Calculated properties

[r²SCAN] Al2Mn3MoGe2 (space group P-4m2): net magnetization μ₀M with unconstrained spin directions = 0.48 T, EFM − E_min (minimum over collinear and non-collinear orders) = 64 meV per magnetic atom